Computed values

According to SevenNet-0 (machine-learned potential), a V_Sc× center in SrSc₂O₄ (Cmcm) (42-atom supercell, elemental reference states) has an E_form of 11.9 eV.
At the r2SCAN meta-GGA level, a Vac_Sn× center in V₆AlSn (Pm3̄) (32-atom supercell, elemental reference states) shows an E_form of 3.8 eV.
At the r2SCAN meta-GGA level, a Vac_S× center in NiCo₄VS₈ (R3m) (9b site (0.18, 0.82, 0.2), under S-rich conditions) shows an E_form of 2.6 eV.
At the HSE06 hybrid DFT level, a neutral P-on-Cu antisite in FrNa2Cu3P2 (R-3m) (32-atom cell, from the pure elements) (remark: doubtful: it includes the strain energy of another functional's geometry) shows an E_form of 2.2 eV.
At the r2SCAN meta-GGA level, a V_Rh× center in B2 RhIn (Rh-rich limit) shows an E_form of 0.7 eV.
According to r2SCAN meta-GGA, a Nb_Si× center in NbSi₂ (P3₁12) (Si-rich environment, 27 atoms per supercell) has an E_form of 3.7 eV.
At the DFT (PBEsol) level, a Siᵢ× center in ordered Ge₀.₀₆₂₅Si₀.₉₃₇₅ (Amm2) (Si-rich environment, 32 atoms per supercell) shows an E_form of 3.2 eV.
According to r2SCAN meta-GGA, a neutral Ni vacancy (site 1 of 2) in PtNi6Sn (P-6m2) (24-atom cell, from the pure elements) has an E_form of 0.9 eV.
At the DFT (PBEsol) level, an Al_As× center (site 1 of 8) in InAl₃B₄As₈ (Cm) (48-atom supercell, elemental reference states) shows an E_form of 2.0 eV.
According to r2SCAN meta-GGA, a V_S× center in melilite-type Sr₂ZnGe₂OS₆ (4e site (0.37, 0.87, 0.73), under S-rich conditions) has an E_form of 1.6 eV.
At the r2SCAN meta-GGA level, a neutral Hf interstitial in HfZr6In (P4/mmm) (32-atom cell, from the pure elements) shows an E_form of 3.4 eV.
At the HSE06 hybrid DFT level, a V_Sn× center in PtSnTe (Pca2₁) (24-atom supercell, elemental reference states) (remark: doubtful: it includes the strain energy of another functional's geometry) shows an E_form of 3.4 eV.
According to r2SCAN meta-GGA, a V_Y× center in Y₃Pd₄ (R3̄) (Y-rich limit) has an E_form of 3.1 eV.
At the r2SCAN meta-GGA level, a V_Eu× center in EuAuIn (Pnma) (Eu-rich limit) shows an E_form of 2.4 eV.
At the BEEF-vdW level, a P_Mn× center (site 2 of 2) in ordered MnP₀.₅As₀.₅ (Pmn2₁) (32-atom supercell, elemental reference states) (remark: doubtful: it includes the strain energy of another functional's geometry) shows an E_form of 2.8 eV.
According to HSE06 hybrid DFT, a neutral Pd vacancy in Ca2PtPdSn4 (Amm2) (32-atom cell, from the pure elements) (remark: doubtful: it includes the strain energy of another functional's geometry) has an E_form of 2.3 eV.